Task: estimate the r²SCAN+rVV10 result for C15H12Br2O3 in P-1.
Answer: electron density of states mass 15 m_e, effective density of conduction states at 300 K 1.4e+21 per cm³, distance to the next conduction band 0.07 eV, hole mass 8.0 m_e, hole density of states mass 6.9 m_e and effective density of valence states at 300 K 4.5e+20 per cm³

Task: estimate the r2SCAN result for Li3OsH7 in Cm.
Answer: electron density of states mass 3.7 m_e, effective density of conduction states at 300 K 1.8e+20 per cm³, distance to the next conduction band 0.93 eV, hole mass 6.4 m_e, hole density of states mass 13 m_e and effective density of valence states at 300 K 1.2e+21 per cm³

Q: What does r2SCAN give for BaYF5 in P4/mmm?
A: The electron density of states mass is 0.72 m_e, the effective density of conduction states at 300 K is 1.5e+19 per cm³, the distance to the next conduction band is 0.10 eV, the hole mass is 5.1 m_e, the hole density of states mass is 8.1 m_e and the effective density of valence states at 300 K is 5.8e+20 per cm³.

Q: What does r²SCAN+rVV10 give for Y2Se3 in C2/c?
A: The electron density of states mass is 0.76 m_e, the effective density of conduction states at 300 K is 1.6e+19 per cm³, the distance to the next conduction band is 0.47 eV, the hole mass is 0.85 m_e, the hole density of states mass is 1.0 m_e and the effective density of valence states at 300 K is 2.6e+19 per cm³.

Task: estimate the r2SCAN result for Ho2Sn2O7 in Fd-3m.
Answer: electron density of states mass 0.35 m_e, effective density of conduction states at 300 K 5.2e+18 per cm³, distance to the next conduction band 1.73 eV, hole mass 1.8 m_e, hole density of states mass 4.5 m_e and effective density of valence states at 300 K 2.4e+20 per cm³

Q: What does r2SCAN give for K2PbP2O7 in P-1?
A: The electron density of states mass is 1.4 m_e, the effective density of conduction states at 300 K is 4.1e+19 per cm³, the distance to the next conduction band is 0.17 eV, the hole mass is 11 m_e, the hole density of states mass is 13 m_e and the effective density of valence states at 300 K is 1.1e+21 per cm³.

Q: What does r²SCAN+U give for NiPdPuO6 in P-31c?
A: The electron density of states mass is 8.2 m_e, the effective density of conduction states at 300 K is 5.9e+20 per cm³, the distance to the next conduction band of its spin is 0.00 eV, the distance to the conduction bottom of the other spin is 0.42 eV, the hole mass is 4.7 m_e and the hole density of states mass is 7.7 m_e.

Task: estimate the r²SCAN+rVV10 result for P4O6 in P21/m.
Answer: electron density of states mass 2.7 m_e, effective density of conduction states at 300 K 1.1e+20 per cm³, distance to the next conduction band 0.10 eV, hole mass 5.1 m_e, hole density of states mass 9.5 m_e and effective density of valence states at 300 K 7.4e+20 per cm³

Q: What does r²SCAN+rVV10 give for C18H17N3O in P2_1?
A: The electron density of states mass is 17 m_e, the effective density of conduction states at 300 K is 1.7e+21 per cm³, the distance to the next conduction band is 0.00 eV, the hole mass is 34 m_e, the hole density of states mass is 14 m_e and the effective density of valence states at 300 K is 1.3e+21 per cm³.

Q: What does r²SCAN+rVV10 give for Na3Nd2PmTe6 in C2/m?
A: The electron density of states mass is 1.1 m_e, the effective density of conduction states at 300 K is 3e+19 per cm³, the distance to the next conduction band is 0.29 eV, the hole mass is 0.64 m_e, the hole density of states mass is 1.2 m_e and the effective density of valence states at 300 K is 3.2e+19 per cm³.

Task: estimate the r²SCAN+rVV10 result for C4H8GeO8 in P2_1/c.
Answer: electron density of states mass 8.8 m_e, effective density of conduction states at 300 K 6.5e+20 per cm³, distance to the next conduction band 0.00 eV, hole mass 8.2 m_e, hole density of states mass 12 m_e and effective density of valence states at 300 K 1e+21 per cm³

Q: What does r²SCAN+rVV10 give for SrSn2Se3 in Immm?
A: The electron density of states mass is 0.52 m_e, the effective density of conduction states at 300 K is 9.3e+18 per cm³, the distance to the next conduction band is 0.45 eV, the hole mass is 0.17 m_e, the hole density of states mass is 0.30 m_e and the effective density of valence states at 300 K is 4.2e+18 per cm³.

Q: What does r²SCAN+rVV10 give for C6H14ClEuN10O7 in P-1?
A: The electron density of states mass is 19 m_e, the effective density of conduction states at 300 K is 2e+21 per cm³, the distance to the next conduction band of its spin is 3.91 eV, the hole mass is 25 m_e, the hole density of states mass is 11 m_e and the effective density of valence states at 300 K is 8.6e+20 per cm³.

Task: estimate the r²SCAN+rVV10 result for K3Ho2YSe6 in C2/m.
Answer: electron density of states mass 1.4 m_e, effective density of conduction states at 300 K 4e+19 per cm³, distance to the next conduction band 0.38 eV, hole mass 0.69 m_e, hole density of states mass 1.4 m_e and effective density of valence states at 300 K 4e+19 per cm³

Task: estimate the r²SCAN+rVV10 result for C6H6CoN8O4 in C2/c.
Answer: electron density of states mass 11 m_e, effective density of conduction states at 300 K 8.7e+20 per cm³, distance to the next conduction band of its spin 0.00 eV, distance to the conduction bottom of the other spin 1.07 eV, hole mass 20 m_e and hole density of states mass 15 m_e

Task: estimate the r2SCAN result for Ca2InRhO6 in P2_1/c.
Answer: electron density of states mass 3.9 m_e, effective density of conduction states at 300 K 1.9e+20 per cm³, distance to the next conduction band of its spin 0.02 eV, hole mass 4.4 m_e, hole density of states mass 6.2 m_e and effective density of valence states at 300 K 3.9e+20 per cm³